* CuCrO2 [R-3m], gap: G0W0, wavelength: 248, period: 100, width: 30, height: 150: r2SCAN+U with the gap of VASP's G0W0@r2SCAN, with independent particles film's refractive index n at 248 nm 2.59, film's extinction coefficient k at 248 nm 1.45
* N6 Ta4 Ti1 [P6₃22], gap: HSE06, wavelength: 248, period: 100, width: 30, height: 180: r2SCAN, with independent particles film's refractive index n at 248 nm 2.78, film's extinction coefficient k at 248 nm 1.63